Q: What does r2SCAN+rVV10 give for amorphous Zr17.2Hf10.3La6.9O65.5 (remark: a learned potential made the glass)?
A: The constant-volume specific heat (harmonic approximation, 100 K) is 0.151 J g⁻¹ K⁻¹, the constant-volume specific heat (harmonic approximation, 150 K) is 0.227 J g⁻¹ K⁻¹, the constant-volume specific heat (harmonic approximation, 200 K) is 0.285 J g⁻¹ K⁻¹, the constant-volume specific heat (harmonic approximation, 250 K) is 0.327 J g⁻¹ K⁻¹, the constant-volume specific heat (harmonic approximation, 300 K) is 0.357 J g⁻¹ K⁻¹ and the constant-volume specific heat (harmonic approximation, 400 K) is 0.395 J g⁻¹ K⁻¹.

Task: estimate the r2SCAN+rVV10 result for amorphous Hf18.6Y14.5Si4.1O54.7N8.2 (remark: a learned potential made the glass).
Answer: constant-volume specific heat (harmonic approximation, 100 K) 0.140 J g⁻¹ K⁻¹, constant-volume specific heat (harmonic approximation, 150 K) 0.209 J g⁻¹ K⁻¹, constant-volume specific heat (harmonic approximation, 200 K) 0.262 J g⁻¹ K⁻¹, constant-volume specific heat (harmonic approximation, 250 K) 0.301 J g⁻¹ K⁻¹, constant-volume specific heat (harmonic approximation, 300 K) 0.330 J g⁻¹ K⁻¹ and constant-volume specific heat (harmonic approximation, 400 K) 0.367 J g⁻¹ K⁻¹

Q: What does r2SCAN+rVV10 give for amorphous Si23Ge10.3O66.7 (remark: a learned potential made the glass)?
A: The constant-volume specific heat (harmonic approximation, 100 K) is 0.241 J g⁻¹ K⁻¹, the constant-volume specific heat (harmonic approximation, 150 K) is 0.367 J g⁻¹ K⁻¹, the constant-volume specific heat (harmonic approximation, 200 K) is 0.471 J g⁻¹ K⁻¹, the constant-volume specific heat (harmonic approximation, 250 K) is 0.557 J g⁻¹ K⁻¹, the constant-volume specific heat (harmonic approximation, 300 K) is 0.629 J g⁻¹ K⁻¹ and the constant-volume specific heat (harmonic approximation, 400 K) is 0.738 J g⁻¹ K⁻¹.

Task: estimate the r2SCAN+rVV10 result for amorphous Sn18.9In8.1Si4.1W2.7O66.2 (remark: a learned potential made the glass).
Answer: constant-volume specific heat (harmonic approximation, 500 K) 0.451 J g⁻¹ K⁻¹ and constant-volume specific heat (harmonic approximation, 600 K) 0.468 J g⁻¹ K⁻¹

Q: What does r2SCAN+rVV10 give for amorphous Si26.3Ca14.8O41.8N17.1 (remark: a learned potential made the glass)?
A: The constant-volume specific heat (harmonic approximation, 100 K) is 0.264 J g⁻¹ K⁻¹, the constant-volume specific heat (harmonic approximation, 150 K) is 0.415 J g⁻¹ K⁻¹, the constant-volume specific heat (harmonic approximation, 200 K) is 0.537 J g⁻¹ K⁻¹, the constant-volume specific heat (harmonic approximation, 250 K) is 0.636 J g⁻¹ K⁻¹, the constant-volume specific heat (harmonic approximation, 300 K) is 0.717 J g⁻¹ K⁻¹ and the constant-volume specific heat (harmonic approximation, 400 K) is 0.834 J g⁻¹ K⁻¹.

Task: estimate the r2SCAN+rVV10 result for amorphous Hf21.6Ti6.9La5.8O65.7 (remark: a learned potential made the glass).
Answer: constant-volume specific heat (harmonic approximation, 100 K) 0.134 J g⁻¹ K⁻¹, constant-volume specific heat (harmonic approximation, 150 K) 0.199 J g⁻¹ K⁻¹, constant-volume specific heat (harmonic approximation, 200 K) 0.250 J g⁻¹ K⁻¹, constant-volume specific heat (harmonic approximation, 250 K) 0.288 J g⁻¹ K⁻¹, constant-volume specific heat (harmonic approximation, 300 K) 0.315 J g⁻¹ K⁻¹ and constant-volume specific heat (harmonic approximation, 400 K) 0.350 J g⁻¹ K⁻¹

Q: What does r2SCAN+rVV10 give for amorphous In29Si9.2O61.8 (remark: a learned potential made the glass)?
A: The constant-volume specific heat (harmonic approximation, 500 K) is 0.478 J g⁻¹ K⁻¹ and the constant-volume specific heat (harmonic approximation, 600 K) is 0.495 J g⁻¹ K⁻¹.

Task: estimate the r²SCAN result for amorphous molybdenum-iron-nitrogen (76 at.% Mo, 15 at.% Fe and 9 at.% N) (remark: a learned potential made the glass; some cells are partly ordered).
Answer: constant-volume specific heat (harmonic approximation, 500 K) 0.291 J g⁻¹ K⁻¹ and constant-volume specific heat (harmonic approximation, 600 K) 0.293 J g⁻¹ K⁻¹

Q: What does r2SCAN+rVV10 give for amorphous Al23.5Zr13.8O62.8 (remark: a learned potential made the glass)?
A: The constant-volume specific heat (harmonic approximation, 100 K) is 0.191 J g⁻¹ K⁻¹, the constant-volume specific heat (harmonic approximation, 150 K) is 0.323 J g⁻¹ K⁻¹, the constant-volume specific heat (harmonic approximation, 200 K) is 0.436 J g⁻¹ K⁻¹, the constant-volume specific heat (harmonic approximation, 250 K) is 0.526 J g⁻¹ K⁻¹, the constant-volume specific heat (harmonic approximation, 300 K) is 0.594 J g⁻¹ K⁻¹ and the constant-volume specific heat (harmonic approximation, 400 K) is 0.685 J g⁻¹ K⁻¹.

Q: What does r2SCAN+rVV10 give for amorphous Sn42Zn27Al25Ga6 oxide (remark: a learned potential made the glass)?
A: The constant-volume specific heat (harmonic approximation, 500 K) is 0.547 J g⁻¹ K⁻¹ and the constant-volume specific heat (harmonic approximation, 600 K) is 0.567 J g⁻¹ K⁻¹.

Task: estimate the r2SCAN+rVV10 result for amorphous Si21.8O58.8B3.4K11.8Ca2.5Mg1.6 (remark: a learned potential made the glass).
Answer: constant-volume specific heat (harmonic approximation, 100 K) 0.341 J g⁻¹ K⁻¹, constant-volume specific heat (harmonic approximation, 150 K) 0.479 J g⁻¹ K⁻¹, constant-volume specific heat (harmonic approximation, 200 K) 0.588 J g⁻¹ K⁻¹, constant-volume specific heat (harmonic approximation, 250 K) 0.676 J g⁻¹ K⁻¹, constant-volume specific heat (harmonic approximation, 300 K) 0.748 J g⁻¹ K⁻¹ and constant-volume specific heat (harmonic approximation, 400 K) 0.856 J g⁻¹ K⁻¹

Task: estimate the r2SCAN+rVV10 result for amorphous Sn20.3Zn11.5In6.5O61.8 (remark: a learned potential made the glass).
Answer: constant-volume specific heat (harmonic approximation, 100 K) 0.174 J g⁻¹ K⁻¹, constant-volume specific heat (harmonic approximation, 150 K) 0.253 J g⁻¹ K⁻¹, constant-volume specific heat (harmonic approximation, 200 K) 0.315 J g⁻¹ K⁻¹, constant-volume specific heat (harmonic approximation, 250 K) 0.361 J g⁻¹ K⁻¹, constant-volume specific heat (harmonic approximation, 300 K) 0.394 J g⁻¹ K⁻¹ and constant-volume specific heat (harmonic approximation, 400 K) 0.436 J g⁻¹ K⁻¹